triclinic Al5GaN5As (No. 1) by PET-OMAD-S+D3(BJ) (machine-learned potential) -> unit cell volume 143.7 Å³, number of formula units Z 1